Simulation summary

Within DFT-LDA, V3PdCu3Mg (space group P4mm) is found to have a volume of the unit cell of 102.4 Å³ and a number of atoms in the cell of 8.
Within r²SCAN+rVV10, RuIrNiAl3 (space group P4mm) is found to have a conventional cell volume of 76.50 Å³ and a number of formula units Z of 1.
Within EAM (force field), Au3Mg (space group Pm-3m) is found to have a volume of the unit cell (Z = 1) of 70.39 Å³.
Within GGA-PBEsol, ordered Zn0.25Hg0.75Se0.125S0.125Te0.75 (space group R3m) is found to have a volume of the unit cell (hexagonal axes, 48 atoms) of 1483 Å³.
ZrIr2Cu (space group P4/mmm) was studied in HSE12s, where its cell volume V equals 59.57 Å³ and its number of formula units Z equals 1.
Ce3Pt4 (space group R-3) was studied in r²SCAN, where its conventional cell volume (hexagonal axes) equals 932.8 Å³ and its number of atoms in the cell equals 42.
VCr7 (space group Pm-3) was studied in GGA-PBEsol, where its cell volume V (Z = 1) equals 92.17 Å³ and its volume per atom equals 11.52 Å³.
Within r²SCAN, SrCuAl2Si (space group C2) is found to have a unit-cell volume (Z = 2) of 193.8 Å³.
BaPrAgSe2S (space group Cmcm) was studied in r²SCAN+rVV10, where its unit-cell volume equals 647.5 Å³ and its number of atoms in the cell equals 24.
PtCu26 (space group Fm-3m) was studied in r²SCAN, where its volume of the conventional unit cell (108 atoms) equals 1254 Å³.
Within HSE06+D3, NaSbS2 (space group Pna21) is found to have a unit-cell volume (16 atoms) of 364.6 Å³ and a volume per atom of 22.79 Å³.
Within r²SCAN, Zn2InO2(BO3) (space group Pbam) is found to have a unit cell volume of 379.8 Å³, a number of atoms in the cell of 36 and a volume per atom of 10.55 Å³.
Within r²SCAN, MgHf2O5 (space group Cmcm) is found to have a volume of the unit cell of 418.8 Å³ and a number of formula units Z of 4.
Ni2TlSe2 (space group I4/mmm) was studied in WC, where its unit cell volume equals 191.5 Å³ and its number of atoms in the cell equals 10.
MnSe (space group P63/mmc) was studied in MACE-MPA-0 (machine-learned potential), where its unit-cell volume equals 80.53 Å³, its number of formula units Z equals 2 and its volume per atom equals 20.13 Å³.
Mn2Co4GaTe (space group P4/mmm) was studied in r²SCAN, where its unit cell volume (Z = 1) equals 99.60 Å³.